Computed values

We ran HSE06 on NaTl3Mn2Cl8 (P-3m1, #164) and found that its largest unsigned sphere-projected magnetic moment among manganese sites is 4.28 μB.
When Ca5MgLa4 (P2/m, #10) is calculated with HISS (remark: doubtful: the cell and its end members may not have kept one structure), the energy relative to the composition-weighted average of Ca3La2 and Mg3La2 in their R-3m forms is 5.315 meV/atom.
We ran rev-vdW-DF2 on SnBiSe3 (P21/m, #11) and found that its E_form is -0.36 eV atom⁻¹.
We ran r2SCANh on Pb6SSe2Te3 (P3m1, #156) and found that its calculated max. energy gap near E_F is 1.057 eV and its calculated ε(lowest unoccupied) − ε(highest occupied) is 1.057 eV.